First-principles data

Task: estimate the DFT-r2SCAN result for Rh₂TaIn (I4/mmm).
Answer: energy above hull (E_hull) 0.0 meV/atom, E_coh 5.85 eV per atom, total density of states (TDOS) at E_F 0.42 per eV per atom, bare electronic specific heat coefficient γ 4.00 mJ/(mol K²), ρ 13.05 g/cm^3 and formation energy with SOC -0.547 eV per atom

Q: What does DFT-r2SCAN give for skutterudite NiSb₃?
A: The energy above hull (E_hull) is 15 meV/atom, the E_coh is 3.20 eV per atom, the total density of states (TDOS) at E_F is 0.63 per eV per atom, the bare electronic specific heat coefficient γ is 5.88 mJ/(mol K²), the ρ is 7.26 g/cm^3 and the formation energy with SOC is -0.126 eV per atom.

Task: estimate the DFT-r2SCAN result for CePdGe (Pnma).
Answer: energy above hull (E_hull) 0.0 meV/atom, E_coh 4.97 eV per atom, total density of states (TDOS) at E_F 0.72 per eV per atom, bare electronic specific heat coefficient γ 5.10 mJ/(mol K²) and ρ 8.39 g/cm^3

Q: What does DFT-r2SCAN give for Sc₂NiCuGa₄ (Amm2)?
A: The energy above hull (E_hull) is 0.0 meV/atom, the E_coh is 4.10 eV per atom, the total density of states (TDOS) at E_F is 0.25 per eV per atom, the bare electronic specific heat coefficient γ is 4.72 mJ/(mol K²) and the ρ is 6.57 g/cm^3.

Task: estimate the DFT-r2SCAN result for Ca₂Pt₃Cu (P6₃/mmc).
Answer: energy above hull (E_hull) 25 meV/atom, E_coh 5.05 eV per atom, total density of states (TDOS) at E_F 0.44 per eV per atom, bare electronic specific heat coefficient γ 6.24 mJ/(mol K²), ρ 11.14 g/cm^3 and formation energy with SOC -0.843 eV per atom

Task: estimate the DFT-r2SCAN result for La₃PdPt₂ (R3̄c).
Answer: energy above hull (E_hull) 58 meV/atom, E_coh 5.62 eV per atom, total density of states (TDOS) at E_F 0.59 per eV per atom, bare electronic specific heat coefficient γ 8.28 mJ/(mol K²), ρ 9.45 g/cm^3 and formation energy with SOC -1.059 eV per atom

Task: estimate the DFT-r2SCAN result for MnRuAl₂ (P4/mmm).
Answer: energy above hull (E_hull) 8 meV/atom, E_coh 4.75 eV per atom, total density of states (TDOS) at E_F 0.23 per eV per atom, bare electronic specific heat coefficient γ 2.20 mJ/(mol K²) and ρ 6.38 g/cm^3

Task: estimate the r2SCAN+U result for RbCr2SnO8 (C2/m).
Answer: energy above hull (E_hull) 81 meV/atom, total density of states (TDOS) at E_F 0.24 per eV per atom, bare electronic specific heat coefficient γ 6.8 mJ/(mol K²), ρ 3.66 g/cm^3 and formation energy with SOC -1.832 eV per atom

Task: estimate the DFT-r2SCAN result for BaAgGa₂Ge (Imm2).
Answer: energy above hull (E_hull) 28 meV/atom, E_coh 3.32 eV per atom, total density of states (TDOS) at E_F 0.28 per eV per atom, bare electronic specific heat coefficient γ 3.35 mJ/(mol K²) and ρ 6.68 g/cm^3

Q: What does DFT-r2SCAN give for Hf₄GaGe₇ (I4̄m2)?
A: The energy above hull (E_hull) is 0.0 meV/atom, the E_coh is 5.12 eV per atom, the total density of states (TDOS) at E_F is 0.23 per eV per atom, the bare electronic specific heat coefficient γ is 6.6 mJ/(mol K²), the ρ is 10.12 g/cm^3 and the formation energy with SOC is -0.499 eV per atom.

Q: What does r2SCAN+U give for CoRh₂IrO₈ (P2/m)?
A: The energy above hull (E_hull) is 14 meV/atom, the total density of states (TDOS) at E_F is 0.41 per eV per atom, the bare electronic specific heat coefficient γ is 11.5 mJ/(mol K²), the ρ is 8.07 g/cm^3 and the formation energy with SOC is -1.060 eV per atom.

Q: What does DFT-r2SCAN give for Ag₅GaAl₂ (Pbam)?
A: The energy above hull (E_hull) is 59 meV/atom, the E_coh is 3.04 eV per atom, the total density of states (TDOS) at E_F is 0.27 per eV per atom, the bare electronic specific heat coefficient γ is 5.12 mJ/(mol K²) and the ρ is 8.32 g/cm^3.

Task: estimate the DFT-r2SCAN result for Ca2Ir3CuSi4 (P-4m2).
Answer: energy above hull (E_hull) 87 meV/atom, E_coh 5.60 eV per atom, total density of states (TDOS) at E_F 0.53 per eV per atom, bare electronic specific heat coefficient γ 12.4 mJ/(mol K²), ρ 8.30 g/cm^3 and formation energy with SOC -0.782 eV per atom

Task: estimate the DFT-r2SCAN result for Ag₇Zn₄Al (C2/m).
Answer: energy above hull (E_hull) 30 meV/atom, E_coh 2.49 eV per atom, total density of states (TDOS) at E_F 0.24 per eV per atom, bare electronic specific heat coefficient γ 7.0 mJ/(mol K²) and ρ 9.06 g/cm^3

Q: What does DFT-r2SCAN give for MnPd12Ag3 (P4/mmm)?
A: The energy above hull (E_hull) is 12 meV/atom, the E_coh is 3.93 eV per atom, the total density of states (TDOS) at E_F is 0.90 per eV per atom, the bare electronic specific heat coefficient γ is 34.1 mJ/(mol K²) and the ρ is 11.23 g/cm^3.

Task: estimate the r2SCAN+rVV10 result for La₆Ge₃I₅ (C2/m).
Answer: energy above hull (E_hull) 0.0 meV/atom, E_coh 4.65 eV per atom, total density of states (TDOS) at E_F 0.23 per eV per atom, bare electronic specific heat coefficient γ 7.6 mJ/(mol K²), ρ 5.52 g/cm^3 and formation energy with SOC -1.442 eV per atom